DFT results

PBEsol+DMFT gives BaSrRu2O6 [P63/mmc] (under 4 GPa pressure) a coefficient of the T-linear term in the electronic heat capacity of 36.47 mJ/(mol K²).